Simulation summary

crystal; space group; method; m*_DOS (electrons) [m_0]; effective density of states at the conduction band edge at 300 K [cm^-3]; energy offset of the next same-spin conduction band [eV]; effective mass of holes [m_0]; hole DOS mass mdh [m_0]; effective DOS Nv (T = 300 K) [cm^-3]
monoclinic LiNi₂P₃O₁₀; P2₁/m; r²SCAN+U; 34; 4.9e+21; 0.01; 4.3; 4.4; 2.3e+20